When CrSbO4 in Cmmm is calculated with CHGNet 0.3.0 (machine-learned potential), the lowest optical phonon at the zone centre (negative if imaginary) is 70.29 cm⁻¹.

When MnSr2SeO6 in I4/m (on the lattice of Sr2MnTeO6) is calculated with PET-OMat-S (machine-learned potential), the lowest optical phonon at the zone centre (negative if imaginary) is -45.46 cm⁻¹.

When fluorine in R-3m (at 1 GPa) is calculated with SevenNet-l3i5+D3(BJ) (machine-learned potential), the lowest optical phonon at the zone centre (negative if imaginary) is -136.6 cm⁻¹.

When Sn4PbMgSe6 in P2/m (+3.6% shear strain between [001] and [010]) is calculated with SevenNet-l3i5 (machine-learned potential), the lowest optical phonon at the zone centre (negative if imaginary) is -40.09 cm⁻¹.

When CdBeSi2As4 in I-4 (-0.75% uniaxial strain along [001]) is calculated with PET-OMAD-S (machine-learned potential), the lowest optical phonon at the zone centre (negative if imaginary) is 70.95 cm⁻¹.

When Ga3AgAs2Se2 in P-4m2 (+2.4% biaxial strain in the (110) plane) is calculated with LDA, the lowest optical phonon at the zone centre (negative if imaginary) is 36.34 cm⁻¹.

We ran r²SCAN on In3Sc5N8 in Pmmm and found that its lowest optical phonon at the zone centre (negative if imaginary) is 107.4 cm⁻¹, its mean lattice thermal conductivity at 300 K is 13.47 W/(m K) and its mean lattice thermal conductivity at 300 K with a single isotope of each element is 13.48 W/(m K).

When chalcostibite copper antimony disulfide (-1.6% uniaxial strain along [010]) is calculated with HSE06, the lowest optical phonon at the zone centre (negative if imaginary) is 34.56 cm⁻¹.